BeCd4Se2Te3 in Cm by revTPSS -> conventional cell volume 596.3 Å³, number of atoms in the cell 20, volume per atom 29.82 Å³
magnesium zinc sulfide MgZn3S4 in #156 by BLYP -> conventional cell volume 175.2 Å³, number of formula units Z 1, volume per atom 21.90 Å³
scandium zirconium chloride Sc2ZrCl4 in #8 by r²SCAN -> conventional cell volume (28 atoms) 688.2 Å³
β-cristobalite-type germanium dioxide in #122 by r²SCAN -> conventional cell volume (12 atoms) 192.1 Å³
lead tin selenide Pb2SnSe3 in #59 by LDA -> conventional cell volume (Z = 2) 317.7 Å³
magnesium rhodium boride MgRh3B in #38 by MACE-MPA-0 (machine-learned potential) -> conventional cell volume (10 atoms) 135.7 Å³
LuTaO4 in Pnc2 by MACE-MPA-0 (machine-learned potential) -> conventional cell volume 152.7 Å³, number of atoms in the cell 12
Ca3NTe in Pm-3m by r²SCAN -> conventional cell volume 113.9 Å³, number of atoms in the cell 5
CuInSiTe4 in #82 by r2SCAN+rVV10 -> conventional cell volume (Z = 2) 419.6 Å³, volume per atom 29.97 Å³
indium gallium aluminum phosphide InGa2AlP4 in #6 by GFN1-xTB (tight binding) -> conventional cell volume 183.3 Å³, number of atoms in the cell 8, volume per atom 22.91 Å³
yttrium cobalt vanadium nitride Y2CoVN4 in #14 by r²SCAN -> conventional cell volume 372.2 Å³, number of atoms in the cell 32
K2NaRbAg2Bi2 in #6 by r2SCAN+D3(BJ)-ATM -> conventional cell volume 270.6 Å³, number of formula units Z 1
intermetallic Fe3Rh12Ga in #123 by r²SCAN -> conventional cell volume (Z = 1) 216.5 Å³
Cd2Zn8Se7STe2 in C2 by SevenNet-l3i5 (machine-learned potential) -> conventional cell volume (40 atoms) 1022 Å³
Zn7Se2Te5 in #160 by PBEsol -> conventional cell volume (hexagonal axes) 1105 Å³, number of atoms in the cell 42
rubidium lanthanum europium fluoride RbLaEuF6 in #174 by r²SCAN -> conventional cell volume 141.9 Å³, number of formula units Z 1
cesium potassium tungsten fluoride CsKWF6 in #119 by PET-MAD-S 1.6 (machine-learned potential) -> conventional cell volume (Z = 2) 340.6 Å³
NaP4N7 in #15 by r²SCAN -> conventional cell volume (Z = 4) 528.0 Å³, volume per atom 11.00 Å³
Zr2Ni2Si3 in Cmcm by r²SCAN -> conventional cell volume (Z = 4) 410.2 Å³, volume per atom 14.65 Å³
tetramanganese nitride in #215 by MACE-MPA-0 (machine-learned potential) -> conventional cell volume (5 atoms) 56.31 Å³
intermetallic AuTl in #194 by r²SCAN -> conventional cell volume (12 atoms) 290.8 Å³, volume per atom 24.23 Å³
Y2Se2Te in #71 by HSE12 -> conventional cell volume 321.2 Å³, number of atoms in the cell 10, volume per atom 32.12 Å³
SnSi3C4 in #156 by PET-OMAD-S (machine-learned potential) -> conventional cell volume 93.44 Å³, number of atoms in the cell 8
Na2HOBr in #11 by r2SCAN+D4 -> conventional cell volume (10 atoms) 164.0 Å³
lead indium oxide PbInO2 in #166 by r²SCAN -> conventional cell volume (hexagonal axes, 12 atoms) 199.6 Å³
Sc4Zr2Bi2ON in #139 by r²SCAN -> conventional cell volume 366.9 Å³, number of formula units Z 2, volume per atom 18.35 Å³
barium silver telluride BaAg4Te3 in #63 by r2SCAN+rVV10 -> conventional cell volume 912.3 Å³, number of formula units Z 4
rhombohedral Ba2BiTaO6 by r²SCAN -> conventional cell volume (hexagonal axes, Z = 3) 473.3 Å³
InGaPSb in P3m1 by PBEsol -> conventional cell volume 107.6 Å³, number of formula units Z 1
W3MoO12 in P4 by PBEsol -> conventional cell volume 216.2 Å³, number of formula units Z 1
KB21H18 in C2 by r²SCAN -> conventional cell volume (Z = 4) 1506 Å³
InGaAl2NAs3 in #38 by MACE-MPA-0 (machine-learned potential) -> conventional cell volume 340.0 Å³, number of formula units Z 2